We ran r2SCAN+rVV10 on Br6 Cs1 Li1 Re1 in P-31c, no. 163 and found that its atomic volume is 35 A^3/atom.

We ran r2SCAN on chalcopyrite ZnGeN2 and found that its Ge quadrupolar coupling constant CQ (absolute value) is 6.82 MHz, its highest nuclear quadrupole resonance frequency of germanium is 1.14 MHz, its Vzz(N) is 3.32 ×10²¹ V/m², its electric field gradient asymmetry η at the nitrogen nucleus is 1, its N quadrupolar coupling constant CQ (absolute value) is 1.64 MHz and its highest nuclear quadrupole resonance frequency of nitrogen is 1.64 MHz.

We ran r2SCAN on Al5 Cu4 Ni1 in C2/m, no. 12 and found that its (ρλ)_max (worst transport axis) is 15.1 ×10⁻¹⁶ Ω m².

We ran r2SCAN on Gd2 O5 Zn2 in Pm, no. 6 and found that its mass density is 7.22 g/cc, its decomposition energy (negative if stable) is 57 meV atom⁻¹ and its crystal binding energy relative to isolated atoms is 5.54 eV per atom.

When amorphous Si82Ta18 oxynitride with 11% N is calculated with a learned potential, the ρ is 3.261 g/cc, the number density n is 67.395 atoms/nm³ and the average cation coordination is 4.172.

We ran HSE06 on NiAg8In5 in Pm and found that its average DOS within approximately ±0.4 eV of the Fermi level is 0.275 states/eV per atom.

We ran r2SCAN+rVV10 on amorphous Si83Ba17 oxide (remark: a learned potential made the glass; this method failed its lab check; its conductivities tend to be low) and found that its thermal conductivity (Allen-Feldman, 300 K) is 0.696 W/mK and its thermal diffusivity at 300 K is 0.410 mm²/s.

When Ge4 Rh2 Y3 in C2/m, no. 12 is calculated with r2SCAN, the C11 is 157 GPa, the C12 is 90.6 GPa, the C13 is 53.8 GPa, the C22 is 186 GPa, the C23 is 58.4 GPa and the C33 is 216 GPa.